Simulation summary

When the (010) face of Na₃PdAs₃ (No. 62) (slab: large) is calculated with BEEF-vdW, on RPBE's structures (remark: relaxed again to a volume 9% larger than its try's), the adsorption energy of OH by BEEF-vdW is -0.70 eV, the adsorption energy of OOH by BEEF-vdW is 2.35 eV and the adsorption energy of OH less that of OOH by BEEF-vdW is -3.05 eV.